## rhombohedral intermetallic TiIr3 in R-3m
PBEsol results
bulk modulus B: 329 GPa

## rhombohedral barium rhodium ruthenium oxide Ba3Rh2RuO9 in R3m
r2SCAN+SOC results
orbital magnetic moment of ruthenium with spins along c: -0.008 Bohr magnetons
local orbital moment on Ru for spin quantisation along the a axis: -0.023 Bohr magnetons